Simulation summary

With GGA-PBEsol, we obtain for ⅓ H + ⅓ OH + ⅓ SH on Si(111) at −2% strain a grafting energy of -0.348 eV per site.
Calculations on the (111) face of diamond strained by −3% with two-thirds of its sites occupied by fluorine and one-third by hydrogen with GGA-PBEsol yield a grafting energy of 0.717 eV per site.